First-principles data

Calculations on Nd2Zr2O7 [Fd-3m] with r2SCAN yield a static k value of 33.4. Experiment gives it a static permittivity of 23.4 (ceramic).
Calculations on MnBPO4(OH)2 [P3_221] with r2SCAN+U yield a net spin moment of 0.00 μB/atom.
Calculations on La4PSe3 [I4/mmm] with PBEsol yield a DOS near E_F (about ±0.2 eV) of 0.497 states/eV per atom, a Hill-averaged shear modulus G_H of 40.60 GPa, an E_VRH of 103.8 GPa, a c11 of 195.9 GPa, a c12 of 20.03 GPa and a c13 of 20.30 GPa.
With PBEsol+SOC, we obtain for ZrSiTe [P4/nmm] a Drude plasma energy of 1.8 eV, a Fermi velocity v_F (rms) of 0.52 ×10⁶ m/s, a N(E_F) for both spins of 0.09 per eV per atom, a total e–ph coupling constant of 0.09, a λ_tr of 0.09 and a phonon energy ħω where cumulative λ_tr(ω) reaches λ_tr/2 of 26 meV.
Calculations on TaWMo2 [C2/m] with HSE06 yield a calculated band gap of 0.00 eV.
With PBE0, we obtain for Be on Al's site next to a vacancy of Al in wurtzite AlN [P63mc] (remark: Be_Al–v_Al(-4) may not be converged; Be_Al–v_Al can rearrange into a lower defect; v_Al can rearrange into a lower defect) an E_b for (Be_Al-V_Al)[4−] from Be_Al[−] + V_Al[3−] (positive if bound) of -1.45 eV.
With LDA, we obtain for VPtAl [P6_3/mmc] a DOS near E_F (about ±0.2 eV) of 1.225 states/eV per atom and a highest spin magnetic moment among all atomic sites of 0.000 μ_B.
With r2SCAN+U, we obtain for MnAsO4 [P2_1/c] (at 300 K) a phonon frequency below which 50% of the heat is carried for a grain size of 100 nm of 90 cm-1 and a phonon frequency below which 90% of the heat is carried for a grain size of 100 nm of 315 cm-1.